Calculated properties

1. MgNiP₄O₁₂ (C2/c): r²SCAN+U hole eff. mass (c direction) 3.0 m_0, mh* (∥ b) 4.3 m_0
2. RbLaTeCl₂ (Cmcm): r²SCAN+rVV10 hole eff. mass (a direction) 4.6 m_0, hole eff. mass (c direction) 9.0 m_0